DFT results

rVV10 gives Hf4VS8Te2 (P3m1) an average DOS within approximately ±0.4 eV of the Fermi level of 0.324 states/eV per atom, a spin polarization near E_F of 40.33 %, a Voigt–Reuss–Hill shear modulus of 21.24 GPa, an E_Hill of 53.26 GPa, an elastic constant C11 of 109.7 GPa and an elastic constant C12 of 27.15 GPa.